[r2SCAN+U] strontium lanthanum nickel oxide SrLa3Ni2O8 (space group Amm2): bulk modulus divided by modulus of rigidity = 1.91, longitudinal sound velocity v_L = 6.24 km/s, transverse sound velocity = 3.47 km/s, average sound velocity = 3.86 km/s, Debye temperature θ_D = 486 K, glass limit of κ_lat = 1.3 W/(m·K)